Simulation summary

With r2SCAN with HSE06 band edges, we obtain for Cu on the Ga site in CuHg2GaS4 in I-4 (remark: further charges may be stable) a no. of unpaired electrons for defect charge 0 of 2 and a no. of unpaired electrons for defect charge -1 of 1.
Calculations on interstitial Te in Zn4Te3Se in P-43m with HSE06 yield a double donor level (+/2+) above E_v of 0.07 eV and a double donor level (+/2+) below E_c of 2.01 eV.
Calculations on KBaInBr6 in P-31c with r2SCAN+rVV10 yield an energy above hull (E_hull) of 65 meV atom⁻¹, an atomization energy per atom of 3.31 eV per atom and a D_calc of 3.85 g/cm^3.
Calculations on the interface of GaSb with In0.5Ga0.5As0.875Sb0.125, pseudomorphic on GaSb(001) with HSE06 + spin-orbit coupling yield a conduction band lineup (In0.5Ga0.5As0.875Sb0.125 measured from GaSb) of -0.789 eV, a valence band lineup (GaSb measured from In0.5Ga0.5As0.875Sb0.125) of 0.297 eV, a calculated band gap E_g of GaSb of 0.589 eV and a calculated band gap E_g of In0.5Ga0.5As0.875Sb0.125 of 0.0971 eV.
Calculations on N at the As position in Ti2Rh2SbAs in Pm (1a (0.25, 0, 0.24)) with r2SCAN with HSE06 band edges yield a no. of unpaired electrons for defect charge 0 of 0.00, a no. of unpaired electrons for defect charge -1 of 1, a no. of unpaired electrons for defect charge -3 of 1 and a no. of unpaired electrons for defect charge -4 of 0.00.
Calculations on N on O's site next to N on O's site in ZrSiO4 in I41/amd with PBE0 (remark: the host may rearrange around N_O–N_O(+3)) yield a binding energy (energy released on pairing) for (N_O–N_O)^3+ formed from N_O^+ + N_O^2+ of 3.64 eV.
With LDA, we obtain for the Pd4Al (001) surface in P213 (9.9 Å thick) (remark: doubtful: it includes the strain energy of another functional's geometry) a surface formation energy of 2.14 J m-2.
With PBEsol, we obtain for BaMg2AgZn in I4mm a lowest q = 0 optical phonon frequency ν_opt (minus sign if imaginary) of 84.70 cm-1, an e-ph resistivity at room temperature (I ∥ ab) of 19.66 micro-ohm cm, a phonon contribution to the c-axis resistivity at room temperature of 21.99 micro-ohm cm, a total EPC strength λ of 0.437 and a mean free path of electrons at room temperature of 7.178 nm.
With r2SCAN, we obtain for amorphous W0.67N0.33 (remark: a learned potential made the glass) a harmonic specific heat at 500 K of 0.181 J/g·K and a harmonic specific heat at 600 K of 0.185 J/g·K.
With HSE06, we obtain for KGa2Cl7 in Pna21 a calculated minimum vertical gap between the valence and conduction bands of 5.81 eV and a calculated electronic band gap E_g with SOC included of 5.79 eV.
Calculations on N at the O position in orthorhombic cesium sulphate (4c site (0.2, 0.25, 0.45), most favorable growth conditions for this defect) with r2SCAN with HSE06 band edges yield a defect formation energy E^f for a mid-gap Fermi level of 2.96 eV.
With r2SCAN+rVV10, we obtain for the Ca2BeH2F4 (102) surface in I-42m a surface formation energy of 0.39 J m-2.